Calculated properties

monoclinic Zn2GeSiN4 in P21; G₀W₀@r²SCAN; calculated E_g,dir − E_g (G0W0, no excitonic effects) 0.00 eV